Crystal; Symmetry; Theory; Result
Sc2HfGe2; P4/mbm; DFT (r2SCAN); "Hf NQCC (absolute value) 1010 MHz; highest pure quadrupole resonance frequency of hafnium 216 MHz; EFG tensor eigenvalue V_zz for Ge 8.16 ×10²¹ V/m²; electric field gradient asymmetry η at the germanium nucleus 0.70; Ge NQCC (absolute value) 38.7 MHz; highest pure quadrupole resonance frequency of germanium 6.18 MHz"
FrTlMnCl₄; P2₁/m; r2SCAN+U+rVV10; "Mn NQCC (absolute value) 10.6 MHz; highest pure quadrupole resonance frequency of manganese 2.90 MHz"